DFT results

Task: estimate the r2SCAN+D4 result for S (C2/c).
Answer: unit-cell volume (12 atoms) 311.3 Å³

Task: estimate the DFT (PBE) result for hcp La (P63/mmc).
Answer: unit-cell volume (2 atoms) 75.31 Å³ and volume per atom 37.65 Å³

Task: estimate the DFT (PBEsol) result for Ta₂WNbP₄ (P3m1, trigonal).
Answer: unit-cell volume (Z = 1) 121.4 Å³

Task: estimate the MEAM (force field) result for CoNi (R3̄m, rhombohedral).
Answer: unit-cell volume (hexagonal axes) 131.8 Å³ and number of atoms in the cell 12

Task: estimate the DFT (PBEsol) result for Hg3Al3S3I2Br (P31m).
Answer: unit-cell volume (Z = 1) 336.4 Å³

Task: estimate the optB86b-vdW result for InBiGaAlSb₄ (I4̄, tetragonal).
Answer: unit-cell volume 550.5 Å³ and number of formula units Z 2

Q: What does r2SCAN meta-GGA give for CaZnO₂ (P4/mmm, tetragonal)?
A: The unit-cell volume (Z = 1) is 48.95 Å³.

Q: What does r2SCAN meta-GGA give for CaCu₄P₂ (R3̄m, rhombohedral)?
A: The unit-cell volume (hexagonal axes) is 309.1 Å³ and the number of formula units Z is 3.